DFT results

- ordered Ta0.5Nb0.5Fe (Fm-3m, no. 225): r2SCAN elastic shear modulus 72.2 GPa, Young's modulus E 193 GPa, Poisson ratio 0.33, calculated density 11.1 g cm⁻³, bulk modulus of elasticity 193 GPa, universal elastic anisotropy (AU) 0.05
- HfTaCSb (P-6m2, no. 187): optB86b-vdW mean atomic volume 16 Å3/atom
- Au4CuSn3 (Pmm2): PET-MAD-S 1.6 (machine-learned potential) softest optical mode frequency at q = 0 (negative if unstable) 31.24 cm^-1
- LiSr2LaTe4 (P2/m, no. 10): HSE06 calculated minimum direct energy gap 1.59 eV, calculated electronic band gap Eg with SOC included 1.32 eV, calculated minimum direct band gap with spin-orbit coupling 1.32 eV